DFT results

Calculations on ordered Cd₀.₆Hg₀.₄Se₀.₆S₀.₄ in Cm, monoclinic with r2SCAN yield an E_form of -0.54 eV atom⁻¹. Calculations on CaAu3AlSn in C2/c with r2SCAN yield a calculated SOC-corrected band gap of 0.00 eV. With r2SCAN+rVV10, we obtain for Rb₂Hg₂PdBr₂Cl₆ in C2/m, monoclinic a Br NQCC (absolute value) of 343 MHz and a highest ν_NQR(Br) of 172 MHz. Calculations on La₆RhIr₂Pd in R3, rhombohedral with r2SCAN yield a ⟨V_Bader⟩(La) of 28.2 Å3, a ⟨V_Bader⟩(Rh) of 31.9 Å3, a ⟨V_Bader⟩(Ir) of 34.7 Å3 and a ⟨V_Bader⟩(Pd) of 32.6 Å3. With r2SCAN+SOC, we obtain for BaSrCuO2Se in I4/mmm a D(E) averaged from about 0.4 eV below to about 0.4 eV above EF of 0.308 states/eV per atom. With r2SCAN, we obtain for Ca₃In₂ in P4₂/mnm, tetragonal an E_form of -0.50 eV atom⁻¹. Calculations on La₂GeTe in R3m, rhombohedral with r2SCAN+rVV10 shifted to the HSE06 gap yield a calculated offset of the absorption onset above the band gap of 0.00 eV, a direct absorption edge (α = 10 μm⁻¹) of 0.90 eV, a direct absorption coefficient at 589 nm of 25 per μm and a maximum theoretical PV efficiency for a 0.5-micrometer-thick absorber (direct absorption only) of 3.5 %. With r2SCAN + spin-orbit coupling, we obtain for Ba3Sc2MoO9 in P-3m1 a valence-band spin splitting Δv of 0.00 meV, a linear-in-k valence-band spin-splitting parameter of 0.00 eV Å, a SOC-induced conduction-band spin splitting of 0.00 meV and a spin-splitting coefficient α for conduction electrons of 0.00 eV Å. With PBE0, we obtain for Al on In's site next to Si on In's site in bixbyite In2O3 in Ia-3 (remark: the host may rearrange around Al_In–Si_In(+3)) a (+3/+2) level relative to the valence band maximum of 0.60 eV. With r2SCAN, we obtain for YZn₂ in Imma, orthorhombic a principal EFG component Vzz at the Y site of -3.64 ×10²¹ V/m², an asymmetry parameter η of the Y EFG tensor of 0.83, a principal EFG component Vzz at the Zn site of 5.00 ×10²¹ V/m², an asymmetry parameter η of the Zn EFG tensor of 0.04, a Zn NQCC (absolute value) of 14.7 MHz and a highest ν_NQR(Zn) of 4.42 MHz. With r2SCAN+U, we obtain for Y₂FeCrO₆ in P2₁/c, monoclinic a shear modulus G of 97.1 GPa, a modulus of elasticity of 251 GPa, a Poisson ratio of 0.29, a crystallographic density Dx of 5.70 g/cm³, a bulk modulus (K) of 199 GPa and a Ranganathan–Ostoja-Starzewski anisotropy index of 0.08. With r2SCAN shifted to the HSE06 gap + spin-orbit coupling, we obtain for Tl5BiS4 in C2/m a calculated offset of the absorption onset above the band gap of 0.29 eV, a direct absorption edge (α = 10 μm⁻¹) of 1.71 eV, a direct absorption coefficient at 589 nm of 25 per μm and a maximum theoretical PV efficiency for a 0.5-micrometer-thick absorber (direct absorption only) of 18.5 %.